Simulation summary

Within r2SCAN+D4, rhombohedral AgF6K in R-3m, #166 is found to have a calculated energy gap of 1.86 eV.

Within r²SCAN, CeThSn6 in P4/mmm is found to have a closest Ce–Sn contact distance of 3.34 Å, a shortest Sn–Sn distance of 3.34 Å and a closest Th–Sn contact distance of 3.35 Å.

monoclinic GeNa5P3 in P2_1/c, #14 was studied in r²SCAN, where its bulk modulus B_0 equals 33 GPa.

tetragonal Ge2Si in P4_2/ncm, #138 was studied in r²SCAN, where its net magnetization equals 0.00 Bohr magnetons per atom.

Within HSE06+D3(BJ), triclinic C8H12Se4 in P-1, #2 is found to have a calculated lowest direct bandgap of 2.289 eV.

Within r²SCAN, tetragonal Al8Cr4Sm in I4/mmm, #139 is found to have an electronic DOS at the Fermi energy of 0.27 per eV per atom.

Within r2SCAN+rVV10, monoclinic Ba3In2Sb4 in C2/m, #12 is found to have a mean Bader basin volume V_Bader of Ba of 30.2 Å³, a mean Bader basin volume V_Bader of In of 26.6 Å³ and a mean Bader basin volume V_Bader of Sb of 45.8 Å³.

Within r2SCAN+rVV10, orthorhombic Ca3SnTe4 in Cmmm, #65 is found to have an E_hull of 29 meV per atom, a cohesive energy (E_coh) of 4.00 eV atom⁻¹, a theoretical density of 4.83 g/cm^3 and an energy of formation including the spin-orbit interaction of -1.476 eV atom⁻¹.

Within r2SCAN + spin-orbit coupling, monoclinic O2Sb2Se3Sr2 in C2/m, #12 (remark: The undoped crystal's own electrons and holes change the coefficient by 10 μV/K or more up to 10¹⁸ per cm³ at 900 K, and the second set's often at heavier doping and lower temperature too. Those values hang on the gap, and on giving electrons and holes the same relaxation time. r2SCAN usually makes a gap too narrow. HSE06 gives these bands a gap of 1.12 eV) is found to have a Seebeck coefficient α (undoped, direction of maximum σ, T = 600 K) of -402 uV/K, a Seebeck coefficient α (undoped, direction of maximum σ, T = 900 K) of -223 uV/K, an intrinsic S at T = 600 K along the principal axis with the second-largest σ of 350 uV/K, an intrinsic S at T = 900 K along the principal axis with the second-largest σ of 246 uV/K, a thermopower S at 600 K (undoped, direction of third-highest electrical conductivity) of 596 uV/K and a thermopower S at 900 K (undoped, direction of third-highest electrical conductivity) of 429 uV/K.

orthorhombic OsSc6Zn5 in Cmmm, #65 was studied in r²SCAN, where its volume equals 18.1 Å^3/atom.

La3MnFeS7 in P63 was studied in r²SCAN, where its mean-field ordering temperature equals 420 K, its θ_CW equals -304 K, its total magnon bandwidth W_mag equals 45 meV, its maximum magnon velocity equals 12 km/s and its minimum spin-wave velocity equals 8.1 km/s.

cubic AgLaPdY in F-43m, #216 was studied in r²SCAN, where its electronic DOS at the Fermi energy equals 0.76 per eV per atom.